r²SCAN run on orthorhombic AlLa3MgO8Sr [Amm2] (remark: signs depend on the cell's orientation) finished: piezoelectric stress coefficient (e15) = 0.14 C/m², piezoelectric stress coefficient (e24) = 0.46 C/m², piezoelectric stress coefficient (e31) = 0.05 C/m², piezoelectric stress coefficient (e32) = 0.52 C/m², piezoelectric stress coefficient (e33) = -0.13 C/m²